Computed values

- orthorhombic NbCrSi (No. 62): r2SCAN meta-GGA density of electronic states at ε<sub>F</sub> 0.25 per eV per atom